Calculated properties

crystal, space group, functional, result
CdInAsS, R3m, r2SCAN+rVV10, "band centre from the valence band top (filled shells, As 4s) -10.40 eV; electrons per atom (filled shells, As 4p) 4.0; band centre from the valence band top (filled shells, As 4p) -2.20 eV; electrons per atom (filled shells, S 3p) 5.0; band centre from the valence band top (filled shells, S 3p) -3.05 eV"
TlAg2IBr2, P2_1/m, r2SCAN+rVV10, "band centre from the valence band top (filled shells, I 5p) -2.07 eV; electrons per atom (filled shells, Br 4p) 5.5; band centre from the valence band top (filled shells, Br 4p) -1.83 eV"
Ba3As2S8, R-3m, r2SCAN+rVV10, "band centre from the valence band top (filled shells, S 3p) -1.90 eV"
Ga2SbP, I-42d, r2SCAN, "band centre from the valence band top (filled shells, Sb 5p) -2.68 eV; electrons per atom (filled shells, P 3p) 3.7; band centre from the valence band top (filled shells, P 3p) -3.57 eV"
rubidium mercury zirconium chloride (Rb2HgZrCl6), R-3, r2SCAN+rVV10, "band centre from the valence band top (filled shells, Cl 3p) -2.73 eV"
Gd2SCl4, C2/c, r2SCAN, "band centre from the valence band top (filled shells, Cl 3p) -2.35 eV"